Calculations on ZnAlAsSe (R3m) (biaxial ε_∥ = -1%, (0001) plane) with BEEF-vdW yield a strain energy of 2.089 meV per atom and a mean in-plane stress σ_∥ (positive = tensile) of -1.357 GPa. With PBEsol, we obtain for ordered Mg0.25Cd0.75S (P3m1) (under uniaxial strain of +3% in the [0001] direction) a strain energy of 4.400 meV per atom and a tension-positive uniaxial stress of 2.007 GPa. Calculations on Cu2ZnGeS4 (Ama2) (+1.5% biaxial strain in the (100) plane, other dimensions held) with PET-OMat-S (machine-learned potential) yield a strain energy of 3.637 meV per atom and a mean in-plane stress σ_∥ (positive = tensile) of 1.939 GPa. Calculations on ordered KSe0.5S0.5 (P63mc) (under biaxial strain of +4.5% in the (0001) plane, other dimensions fixed) with PBEsol yield a strain energy of 19.14 meV per atom and a mean in-plane stress σ_∥ (positive = tensile) of 1.966 GPa. Calculations on InSb (biaxial ε_∥ = -0.8%, (110) plane) with TPSS yield a strain energy of 1.420 meV per atom and a mean in-plane stress σ_∥ (positive = tensile) of -0.611 GPa. Calculations on PdSn3 (Cmce) (biaxial ε_∥ = -1%, (001) plane) with SevenNet-0 (machine-learned potential) yield a strain energy of 0.672 meV per atom and a mean in-plane stress σ_∥ (positive = tensile) of -0.454 GPa. With mBEEF, we obtain for ordered KLiSe0.5Te0.5 (P4mm) (under uniaxial strain of +2.4% in the [110] direction) a strain energy of 1.896 meV per atom and a tension-positive uniaxial stress of 1.048 GPa. Calculations on BaSeSO6 (R3) (+0.8% biaxial strain in the (0001) plane) with PET-OMAD-S+D3(BJ) (machine-learned potential) yield a strain energy of 0.589 meV per atom and a mean in-plane stress σ_∥ (positive = tensile) of 0.472 GPa. Calculations on TeSe2 (C2/m) (under uniaxial strain of +2% in the [001] direction) with r²SCAN+D3(BJ) yield a strain energy of 1.306 meV per atom and a tension-positive uniaxial stress of 0.789 GPa. Calculations on SiO2 (Ibam) (biaxial ε_∥ = -1.2%, (010) plane) with rigid-ion Morse (force field) yield a strain energy of 1.615 meV per atom and a mean in-plane stress σ_∥ (positive = tensile) of -1.812 GPa. Calculations on CrCoPt2 (P4/mmm) (biaxial ε_∥ = +3%, (001) plane) with MACE-MPA-0 (machine-learned potential) yield a strain energy of 23.31 meV per atom and a mean in-plane stress σ_∥ (positive = tensile) of 8.092 GPa. With r2SCAN, we obtain for CaPb3Ge2O8 (C2) (under uniaxial strain of +0.5% in the [010] direction) a strain energy of 0.127 meV per atom and a tension-positive uniaxial stress of 0.533 GPa. Calculations on ordered InTe0.5S0.5 (Pmn21) (under uniaxial strain of -1% in the [001] direction) with PET-OMat-S (machine-learned potential) yield a strain energy of 0.566 meV per atom and a tension-positive uniaxial stress of -0.542 GPa. Calculations on chalcopyrite CuInS2 (I-42d) (under biaxial strain of +3% in the (001) plane, other dimensions fixed) with r2SCAN yield a strain energy of 17.25 meV per atom and a mean in-plane stress σ_∥ (positive = tensile) of 4.060 GPa. Calculations on AlN (+1.5% [0001]/[1-100] shear strain) with r2SCAN yield a strain energy of 0.901 meV per atom and a tangential stress of 1.859 GPa. With r²SCAN+D3(BJ)-ATM, we obtain for LiSnBr3 (P21/m) (+3.38% [100]/[010] shear strain) a strain energy of 0.281 meV per atom and a tangential stress of 0.084 GPa. With GFN1-xTB (tight binding), we obtain for alpha-Ga2O3 (R-3c) (biaxial ε_∥ = +2%, (10-10) plane) a strain energy of 3.382 meV per atom and a mean in-plane stress σ_∥ (positive = tensile) of 2.170 GPa. Calculations on AgAlSnS4 (I-4) (biaxial ε_∥ = -0.8%, (001) plane) with r2SCAN yield a strain energy of 0.300 meV per atom and a mean in-plane stress σ_∥ (positive = tensile) of -0.250 GPa. With SevenNet-l3i5 (machine-learned potential), we obtain for SnPtO4 (Cmmm) (biaxial ε_∥ = +1.5%, (100) plane) a strain energy of 7.870 meV per atom and a mean in-plane stress σ_∥ (positive = tensile) of 6.705 GPa. With r2SCAN, we obtain for NaCaLaBr6 (P3) (biaxial ε_∥ = -2.25%, (11-20) plane) a strain energy of 4.577 meV per atom and a mean in-plane stress σ_∥ (positive = tensile) of -1.142 GPa. Calculations on Ni8CuRhAl10 (I4/mmm) (under biaxial strain of +4.5% in the (001) plane, other dimensions fixed) with PET-OMat-S (machine-learned potential) yield a strain energy of 45.87 meV per atom and a mean in-plane stress σ_∥ (positive = tensile) of 11.98 GPa. With r2SCAN, we obtain for Ca2Al3Ga5 (Amm2) (+3% biaxial strain in the (010) plane) (remark: doubtful) a strain energy of 13.10 meV per atom. Calculations on ordered In0.25Ga0.25Al0.5P (P-42m) (ε = +2.4% along [001], all other strain components zero) with GFN1-xTB (tight binding) yield a strain energy of 3.940 meV per atom and a tension-positive uniaxial stress of 2.297 GPa. With rev-vdW-DF2, we obtain for W4S4Te3Se (Cm) (-2.4% uniaxial strain along [010]) a strain energy of 7.634 meV per atom and a tension-positive uniaxial stress of -4.815 GPa.